r²SCAN gives PdPtSn [P63/mmc] a first-neighbor distance r(Pt–Sn) of 2.62 Å and a Pd–Pd nearest-neighbor distance of 2.86 Å. r²SCAN predicts that cubic Al3Sc3C [Fd-3m] has a colour parameter L* of 78, a CIELAB red-green coordinate a* of -3, a b* of -2 and a chroma C* of 3. r2SCAN+U gives rhombohedral CrCoLa2O6 [R-3] (300 K) a phonon frequency below which 50% of the heat is carried of 82 cm^-1 and a phonon frequency below which 90% of the heat is carried of 333 cm^-1. r2SCAN+rVV10 predicts that ZnPSeS2 [C2/m] has a highest phonon frequency ω_max of 597 cm^-1, a highest zone-center longitudinal optical phonon frequency of 590 cm^-1, a mean phonon frequency of 229 cm^-1, a Debye temperature from the mean lattice vibrational frequency of 439 K, a largest phonon band gap of 98 cm^-1 and a ZPE of 42.5 meV per atom. r²SCAN predicts that ScNi4Si [Cmmm] has a mass density of 6.82 g/cm^3, a decomposition energy ΔEd (compound minus competing phases) of 5 meV per atom, a cohesive energy of the solid of 5.13 eV per atom and a total density of states (TDOS) at EF of 0.62 per eV per atom. r²SCAN predicts that monoclinic AuIr2Ca8 [Cm] has a heat of formation of -0.4 eV per atom. r²SCAN predicts that monoclinic CdHfP2O8 [C2/m] has a number of 2p electrons per oxygen atom in filled states of 5.0 and an occupied O 2p band centre relative to the VBM of -3.00 eV. GGA-PBEsol gives trigonal ZnCd2Mg3Se6 [P3m1] a V/N of 26 Å3/atom. HSE gives rhombohedral InLiSe2 [R-3m] a calculated energy band gap of 1.6 eV. Experimentally, InLiSe2 (Pna21) has a band gap of 2.83 eV (298 K). r²SCAN gives tetragonal Sn2MgCe [I-42m] an avg. Bader vol. (Ce) of 23.6 Å3, an avg. Bader vol. (Mg) of 8.8 Å3 and an avg. Bader vol. (Sn) of 37.3 Å3. HSE06 + spin-orbit coupling predicts that hole-type charge carriers in monoclinic Sr5Si2N6 [C2/c] has a thermopower S with 1e+18 carriers/cm³ at room temperature of 561 μV/K, a thermopower S with 1e+19 carriers/cm³ at room temperature of 364 μV/K and a thermopower S with 1e+20 carriers/cm³ at room temperature of 173 μV/K. r2SCAN+rVV10 predicts that hexagonal Mo3WSe8 [P-6m2] has a W-projected mean phonon frequency of 166 cm^-1, a Mo-projected mean phonon frequency of 233 cm^-1 and a Se-projected mean phonon frequency of 193 cm^-1. r²SCAN predicts that B2CS [I-42d] has an EFG Vzz (S) of -1.56 ×10²¹ V/m², a quadrupole asymmetry parameter for sulfur of 0.00, a S quadrupolar coupling magnitude of 2.61 MHz and a maximum sulfur nuclear quadrupole resonance (NQR) frequency of 1.31 MHz. r²SCAN gives tetragonal Ag4Ti [I4/m] a Fermi-level DOS projected onto Ti 3d orbitals (per eV per Ti atom) of 0.98 and a Fermi-level DOS projected onto Ag 4d orbitals (per eV per Ag atom) of 0.031. r²SCAN gives tetragonal Pd5SbP [P4/mmm] a DOS(EF) (with SOC) of 0.55 per eV per atom. r2SCAN+rVV10 predicts that monolayer α-In2Se3 (octahedral In down) on Pd(110) has a rigid work of separation of 1.856 J/m2, an interlayer distance of 1.852 Å, a contact work function of 4.801 eV and a vacuum-level shift ΔE_vac upon sheet adsorption of -0.691 eV. r²SCAN gives tetragonal Cr2LuSi2 [I4/mmm] a net spin moment of 0.0 μB/atom. GGA-PBEsol gives tetragonal SnMn2 [I4/mmm] an incompressibility of 133 GPa. r2SCAN + spin-orbit coupling gives LaPdScSe3 [P21/m] (remark: The undoped crystal's own electrons and holes change the coefficient by 10 μV/K or more up to 10²⁰ per cm³ at 300 K, up to 10²⁰ at 600 K and up to 10²⁰ at 900 K, and the second set's often at heavier doping and lower temperature too. Those values, of which some even have their sign reversed, hang on the overlap, and on giving electrons and holes the same relaxation time. r2SCAN can close a real gap. HSE06 gives these bands a gap of 0.21 eV) a Seebeck coefficient along the maximum-conductivity direction at zero doping and T = 300 K of 18 μV/K, a Seebeck coefficient along the maximum-conductivity direction at zero doping and T = 600 K of 5 μV/K, a Seebeck coefficient along the maximum-conductivity direction at zero doping and T = 900 K of -16 μV/K, an undoped Seebeck coefficient along the second-best conducting direction at room temperature of -71 μV/K, an undoped Seebeck coefficient along the second-best conducting direction at 600 K of -81 μV/K and an undoped Seebeck coefficient along the second-best conducting direction at 900 K of -93 μV/K. PET-OMAD-S+D3(BJ) (machine-learned potential) gives rhombohedral TaTe2H [R3m] a polycrystalline shear modulus in the Voigt-Reuss-Hill approximation of 48.08 GPa, a VRH Young's modulus of 114.7 GPa, a C11 of 145.9 GPa, a C12 of 11.25 GPa, a C13 of 37.84 GPa and a C33 of 97.09 GPa. r2SCAN+rVV10 gives an orthorhombic LaRh(010)/cubic LaAlO3(110) junction a closest atomic contact across the interface of 2.38 Å and an interface dipole potential of -0.56 eV. r²SCAN predicts that W2Ni [Cmmm] (on the lattice of W2Mo) has a density of electronic states g(E) within roughly 0.2 eV on either side of the Fermi level of 0.989 states/eV per atom. r2SCAN+rVV10 predicts that orthorhombic SbSeI [Pnma] (300 K) has an a-axis κph within one 100 nm crystallite of 0.39 W/mK, a lattice contribution to the thermal conductivity along b within one grain of size 100 nm of 2.4 W/mK and a κL along c in a single 100 nm grain of 0.45 W/mK. r2SCAN+rVV10 predicts that monoclinic DyGdBr6 [C2] has a density-of-states mass of conduction electrons of 29 m_e, an effective density of states in the conduction band at room temperature of 3.9e+21 cm^-3, a gap to the next-higher conduction band in the same spin channel of 0.03 eV, a ΔE from CBM to opposite-spin CBM of 0.56 eV, an effective mass of holes of 1.5 m_e and an intralayer hole effective mass of 3.8 m_e. MS-PBEl gives tetragonal Cu4Y2As5 [I4/mmm] a density of electronic states g(E) within roughly 0.4 eV on either side of the Fermi level of 0.296 states/eV per atom. r2SCAN+rVV10 predicts that the (017) face of orthorhombic CdBaPo2 [Pnma] has an E_surf of 0.5 J/m2. r2SCAN+rVV10 gives an orthorhombic perovskite BaTiO3(100)/rhombohedral TlBiTe2(10-14) junction a work of interfacial separation of 0.57 J/m2, a closest atomic contact across the interface of 2.57 Å and an interface dipole potential of -0.14 eV. rVV10 gives In4SSe3Te2 [R3m] (on the lattice of Sb4SSe3Te2) (remark: without LO-TO splitting) a highest optical phonon frequency at Γ of 209 cm^-1. r²SCAN gives a VPd3 contact on AlGaN2(000-1) an interface energy E_int of 1.53 J/m2. HSE predicts that tetragonal Ca4As2O [I-42d] has a calculated lowest direct bandgap of 1.53 eV and a calculated band gap including spin-orbit coupling of 1.52 eV. PET-OMAD-S (machine-learned potential) predicts that Sn5S4Se [I4/mmm] has an incompressibility of 57 GPa. r2SCAN+U predicts that monoclinic GeRuO4 [P2_1/c] has a calculated lowest direct bandgap of 1.94 eV.